r2SCAN predicts that V<sub>5</sub>Mo<sub>3</sub> (Cmmm, No. 65) (remark: metallic, and in good metals electrons carry most of the heat) has a κ<sub>e</sub> (Wiedemann–Franz, 300 K) of 52 W m-1 K-1, a ratio of bulk modulus to shear modulus of 3.80, a longitudinal elastic wave velocity (v<sub>l</sub>) of 6.13 km s⁻¹, a transverse speed of sound of 2.71 km s⁻¹, a mean sound velocity v<sub>m</sub> of 3.06 km s⁻¹, a Debye temperature T<sub>D</sub> of 377 K and a minimum phonon thermal conductivity of 1.1 W m-1 K-1. r2SCAN gives Ta<sub>4</sub>NbRh (Cmmm, No. 65) (remark: metallic, and in good metals electrons carry most of the heat) a κ<sub>e</sub> (Wiedemann–Franz, 300 K) of 57 W m-1 K-1, a ratio of bulk modulus to shear modulus of 2.44, a longitudinal elastic wave velocity (v<sub>l</sub>) of 4.79 km s⁻¹, a transverse speed of sound of 2.46 km s⁻¹, a mean sound velocity v<sub>m</sub> of 2.76 km s⁻¹, a Debye temperature T<sub>D</sub> of 319 K and a minimum phonon thermal conductivity of 0.81 W m-1 K-1. r2SCAN gives Sc2HfZn (P4/mmm) (remark: metallic, and in good metals electrons carry most of the heat) a κ<sub>e</sub> (Wiedemann–Franz, 300 K) of 8.7 W m-1 K-1, a ratio of bulk modulus to shear modulus of 1.65, a longitudinal elastic wave velocity (v<sub>l</sub>) of 4.68 km s⁻¹, a transverse speed of sound of 2.71 km s⁻¹, a mean sound velocity v<sub>m</sub> of 3.01 km s⁻¹, a Debye temperature T<sub>D</sub> of 325 K and a minimum phonon thermal conductivity of 0.74 W m-1 K-1. r2SCAN predicts that MgRh<sub>3</sub>B (Pm-3m, No. 221) (remark: metallic, and in good metals electrons carry most of the heat) has a κ<sub>e</sub> (Wiedemann–Franz, 300 K) of 35 W m-1 K-1, a ratio of bulk modulus to shear modulus of 1.85, a longitudinal elastic wave velocity (v<sub>l</sub>) of 6.30 km s⁻¹, a transverse speed of sound of 3.53 km s⁻¹, a mean sound velocity v<sub>m</sub> of 3.93 km s⁻¹, a Debye temperature T<sub>D</sub> of 492 K and a minimum phonon thermal conductivity of 1.3 W m-1 K-1. r2SCAN gives MgZrPdCu (F-43m) (remark: metallic, and in good metals electrons carry most of the heat) a κ<sub>e</sub> (Wiedemann–Franz, 300 K) of 22 W m-1 K-1, a ratio of bulk modulus to shear modulus of 3.11, a longitudinal elastic wave velocity (v<sub>l</sub>) of 4.93 km s⁻¹, a transverse speed of sound of 2.34 km s⁻¹, a mean sound velocity v<sub>m</sub> of 2.63 km s⁻¹, a Debye temperature T<sub>D</sub> of 306 K and a minimum phonon thermal conductivity of 0.82 W m-1 K-1. r2SCAN gives BaZnGe (P6<sub>3</sub>/mmc, No. 194) (remark: metallic, and in good metals electrons carry most of the heat) a κ<sub>e</sub> (Wiedemann–Franz, 300 K) of 11 W m-1 K-1, a ratio of bulk modulus to shear modulus of 1.37, a longitudinal elastic wave velocity (v<sub>l</sub>) of 4.04 km s⁻¹, a transverse speed of sound of 2.45 km s⁻¹, a mean sound velocity v<sub>m</sub> of 2.71 km s⁻¹, a Debye temperature T<sub>D</sub> of 267 K and a minimum phonon thermal conductivity of 0.54 W m-1 K-1. r2SCAN predicts that V<sub>2</sub>Pd<sub>2</sub>C (R-3m, No. 166) (remark: metallic, and in good metals electrons carry most of the heat) has a κ<sub>e</sub> (Wiedemann–Franz, 300 K) of 27 W m-1 K-1, a ratio of bulk modulus to shear modulus of 2.55, a longitudinal elastic wave velocity (v<sub>l</sub>) of 5.94 km s⁻¹, a transverse speed of sound of 3.01 km s⁻¹, a mean sound velocity v<sub>m</sub> of 3.38 km s⁻¹, a Debye temperature T<sub>D</sub> of 435 K and a minimum phonon thermal conductivity of 1.2 W m-1 K-1. r2SCAN predicts that ScFe<sub>6</sub>Sn<sub>6</sub> (P6/mmm, No. 191) (remark: metallic, and in good metals electrons carry most of the heat) has a κ<sub>e</sub> at 300 K (Wiedemann–Franz, PBEsol) of 5.2 W m-1 K-1, a ratio of bulk modulus to shear modulus of 1.64, a longitudinal elastic wave velocity (v<sub>l</sub>) of 4.87 km s⁻¹, a transverse speed of sound of 2.83 km s⁻¹, a mean sound velocity v<sub>m</sub> of 3.14 km s⁻¹, a Debye temperature T<sub>D</sub> of 363 K and a minimum phonon thermal conductivity of 0.88 W m-1 K-1. r2SCAN gives TiPd<sub>2</sub> (Immm, No. 71) (remark: metallic, and in good metals electrons carry most of the heat) a κ<sub>e</sub> (Wiedemann–Franz, 300 K) of 59 W m-1 K-1, a ratio of bulk modulus to shear modulus of 3.23, a longitudinal elastic wave velocity (v<sub>l</sub>) of 5.15 km s⁻¹, a transverse speed of sound of 2.41 km s⁻¹, a mean sound velocity v<sub>m</sub> of 2.71 km s⁻¹, a Debye temperature T<sub>D</sub> of 326 K and a minimum phonon thermal conductivity of 0.90 W m-1 K-1. r2SCAN gives YZn<sub>2</sub>Al<sub>2</sub> (I4/mmm, No. 139) (remark: metallic, and in good metals electrons carry most of the heat) a κ<sub>e</sub> (Wiedemann–Franz, 300 K) of 60 W m-1 K-1, a ratio of bulk modulus to shear modulus of 1.57, a longitudinal elastic wave velocity (v<sub>l</sub>) of 5.74 km s⁻¹, a transverse speed of sound of 3.37 km s⁻¹, a mean sound velocity v<sub>m</sub> of 3.74 km s⁻¹, a Debye temperature T<sub>D</sub> of 423 K and a minimum phonon thermal conductivity of 1.0 W m-1 K-1. r2SCAN gives ScGa2 (Imma) (remark: metallic, and in good metals electrons carry most of the heat) a κ<sub>e</sub> (Wiedemann–Franz, 300 K) of 28 W m-1 K-1, a ratio of bulk modulus to shear modulus of 1.62, a longitudinal elastic wave velocity (v<sub>l</sub>) of 5.32 km s⁻¹, a transverse speed of sound of 3.09 km s⁻¹, a mean sound velocity v<sub>m</sub> of 3.43 km s⁻¹, a Debye temperature T<sub>D</sub> of 392 K and a minimum phonon thermal conductivity of 0.94 W m-1 K-1. r2SCAN predicts that Rh<sub>4</sub>IrAl<sub>5</sub> (P4/mmm, No. 123) (remark: metallic, and in good metals electrons carry most of the heat) has a κ<sub>e</sub> (Wiedemann–Franz, 300 K) of 140 W m-1 K-1, a ratio of bulk modulus to shear modulus of 1.87, a longitudinal elastic wave velocity (v<sub>l</sub>) of 6.42 km s⁻¹, a transverse speed of sound of 3.59 km s⁻¹, a mean sound velocity v<sub>m</sub> of 3.99 km s⁻¹, a Debye temperature T<sub>D</sub> of 502 K and a minimum phonon thermal conductivity of 1.4 W m-1 K-1.